compound	symmetry	case	functional	remark	result
CeOs₂Si₂	I4/mmm, tetragonal	-	r2SCAN meta-GGA	-	Si 3p electron count per atom (filled states) 2.7; occupied Si 3p band center relative to the Fermi level -3.80 eV
Cs3BaSr2Br9	P-3m1	-	r2SCAN+rVV10	-	energy above hull (E_hull) 75 meV atom⁻¹; crystal binding energy relative to isolated atoms 3.70 eV/atom; theoretical density 3.62 g/cm^3
Ba3Nb0.5As1.5O8	R-3m	random alloy	r2SCAN meta-GGA	-	ΔE_mix 2.2 meV atom⁻¹; regular-solution interaction parameter 0.077 eV per shared site; theoretical density 5.51 g/cm^3; excess volume relative to Vegard's law -0.1 %
Ti₂PtP₂	P6₃/mmc, hexagonal	-	r2SCAN meta-GGA	-	theoretical band gap 0.0 eV
SnSi11	P-4m2	-	DFT (PBEsol)	-	K_0 87 GPa
TmNiGa	Pnma, orthorhombic	-	r2SCAN+DMFT at 600 K with a fixed double counting, paramagnetic	4f levels left out; 4f moments left out	DMFT gap in the paramagnetic phase 0.0 eV; m*/m_band (DMFT) 1.10; DMFT electronic specific heat coefficient per formula unit 4.1 mJ/(mol K²); largest equal-time local moment ⟨m_z²⟩^(1/2) from dynamical mean-field theory (DMFT) 1.00 μB; largest screened local moment along one axis from paramagnetic DMFT 0.00 μB
V6CS2	C2/m	-	r2SCAN meta-GGA	-	shear modulus G 115 GPa; Young modulus 292 GPa; Poisson's coefficient ν 0.27; theoretical density 5.96 g/cm^3; bulk modulus under hydrostatic loading 210 GPa; A^U 0.29
C₁₁H₁₄O₃	P1, triclinic	-	r2SCAN+rVV10	-	m*_DOS (electrons) 3.7 m_e; N_C (300 K) 1.8e+20 per cm³; energy offset of the second conduction band from the first 0.39 eV; effective mass of holes 8.1 m_e; valence band DOS mass 12 m_e; N_v at 300 K 1e+21 per cm³
TmPd₂Si₂	I4/mmm, tetragonal	(101) surface plane, terminated by half a layer of Tm over Pd	r2SCAN meta-GGA	-	WF 3.6 eV
Zr₂NiRuSb₂	I4̄2d, tetragonal	-	r2SCAN meta-GGA	-	powder d_eff 34.9 pm/V; largest second-harmonic generation d coefficient for all-parallel polarisations 47.7 pm/V; Miller δ 0.008 pm/V
CoNi₃Si₈	Pm3̄m, cubic	(100) surface plane, terminated by half a layer of Ni over 4 Si	r2SCAN meta-GGA	-	WF 4.6 eV
InRhF₆	R3̄, rhombohedral	-	r2SCAN meta-GGA	-	theoretical band gap 2.2 eV